First-principles data

According to PBEsol, hexagonal FePO4 (P6422) (remark: not the ground state) has a magnetic moment of 5.00 μB per formula unit. At the GAM level, HfNi7 (P-6m2) (remark: another spin order may be lower) shows a magnetic moment of 2.04 μB per formula unit. At the r2SCAN level, monoclinic MoSc2Si2 (C2/m) shows a magnetic moment of 0.00 μB per formula unit. According to r2SCAN, orthorhombic Sn5Au3Na2 (Cmc21) has a magnetic moment of 0.00 μB per formula unit.